{"compound": "Ag4Zn7Al4GeTe16", "space_group": "P-4", "method": "HSE06", "net magnetic moment [μB/formula unit]": 0.00}
{"compound": "UCoP₂", "space_group": "P4/nmm", "method": "PBEsol+SOC", "remark": "doubtful", "net magnetic moment [μB/formula unit]": 0.83}
{"compound": "SrCaPt", "space_group": "Pnma", "method": "r2SCAN", "net magnetic moment [μB/formula unit]": 0.00}
{"compound": "ScV₃O₉", "space_group": "C2/m", "method": "r2SCAN+U", "net magnetic moment [μB/formula unit]": 0.00}
{"compound": "InSnIBr2", "space_group": "Cm", "method": "r2SCAN", "net magnetic moment [μB/formula unit]": 0.00}
{"compound": "RhMn₂NiSe₈", "space_group": "C2/m", "method": "rVV10", "remark": "not the ground state", "net magnetic moment [μB/formula unit]": 5.38}
{"compound": "CsAg₂PS₄", "space_group": "C2", "method": "r2SCAN+rVV10", "net magnetic moment [μB/formula unit]": 0.00}
{"compound": "Fe2CuPdN", "space_group": "P4/mmm", "method": "PBEsol", "remark": "another spin order may be lower", "net magnetic moment [μB/formula unit]": 5.54}
{"compound": "TaW3", "space_group": "Immm", "method": "r2SCAN", "net magnetic moment [μB/formula unit]": 0.00}
{"compound": "Sr₂MgGe₂O₇", "space_group": "C2/c", "method": "r2SCAN", "net magnetic moment [μB/formula unit]": 0.00}
{"compound": "NbMnB", "space_group": "Fmmm", "method": "PBEsol", "remark": "another spin order may be lower", "net magnetic moment [μB/formula unit]": 0.83}
{"compound": "K₃Bi₂(PO₄)₃", "space_group": "P6₃/m", "method": "r2SCAN", "net magnetic moment [μB/formula unit]": 0.00}
{"compound": "Mg₃₂Pt₁₆AlSn₁₅", "space_group": "Fmm2", "method": "MS2", "net magnetic moment [μB/formula unit]": 0.00}
{"compound": "D03 Mn₃Ge", "method": "r2SCAN", "remark": "another spin order may be lower", "net magnetic moment [μB/formula unit]": 7.22}
{"compound": "YAgCdP2", "space_group": "P3m1", "method": "r2SCAN+rVV10", "net magnetic moment [μB/formula unit]": 0.00}
{"compound": "MgGa₂As₂S₄", "space_group": "R3̄m", "method": "optB86b-vdW", "net magnetic moment [μB/formula unit]": 0.00}